{"compound": "tetragonal Ba2Au3Zn4Al", "space_group": "P-4m2, no. 115", "method": "r2SCAN", "shortest Au–Zn bond length [Å]": 2.65, "shortest Zn–Al bond length [Å]": 2.65, "shortest Ba–Au bond length [Å]": 3.47}
{"compound": "tetragonal TiNi12", "space_group": "I4/mmm, no. 139", "system": "substitutional Co on the Ni site (12-fold site), substituted fraction x = 1/24", "method": "r2SCAN", "a [Å]": 7.980, "lattice parameter c [Å]": 4.586, "average nearest-neighbor distance at the 12-coordinate dopant site [Å]": 2.506, "per-atom volume change ΔV/V0 [%]": 0.181}
{"compound": "rhombohedral Mg2GaSbO6", "space_group": "R3, no. 146", "method": "HSE06", "calculated energy band gap [eV]": 5.14}
{"compound": "cubic K2IrH6", "space_group": "Fm-3m, no. 225", "method": "r2SCAN", "E above hull [meV/atom]": 189, "atomisation energy per atom [eV atom⁻¹]": 2.77, "mass density [g cm⁻³]": 3.35, "DFT+SOC formation energy [eV atom⁻¹]": -0.233}
{"compound": "trigonal CaRhO6Br", "space_group": "P312, no. 149", "system": "under biaxial strain of +1.2% in the (0001) plane", "method": "r2SCAN", "E(ε) − E(0) [meV/atom]": 3.326, "average in-plane stress (σxx + σyy)/2 (tensile > 0) [GPa]": 3.717}
{"compound": "monoclinic Sc3NO3", "space_group": "P21/m, no. 11", "system": "substitutional Cl on the O site (site 3 of 3), substituted fraction x = 1/12", "method": "SevenNet-l3i5 (machine-learned potential)", "substitution energy E_sub [eV]": 3.96}
{"compound": "Ti5Mn4", "space_group": "I4/mmm", "system": "double counting: fixed, bands: pbesol, kelvin: 600", "method": "PBEsol+DMFT at 600 K with a fixed double counting, paramagnetic", "band gap of the paramagnetic state from DMFT [eV]": 0.0, "DMFT quasiparticle mass enhancement m*/mb": 1.50, "electronic specific heat coefficient γ per formula unit from dynamical mean-field theory [mJ/(mol K²)]": 39.6, "largest long-time local moment (z component, paramagnetic DMFT) [Bohr magnetons]": 0.80, "largest single-axis instantaneous local moment from dynamical mean-field theory [Bohr magnetons]": 2.16}
{"compound": "AcH2(111) [Fm-3m]/CaZn2As2(0001) [P-3m1]", "method": "r2SCAN+rVV10", "remark": "this method failed a lab check: work of separation", "work of separation (WoS) [J/m^2]": 1.67}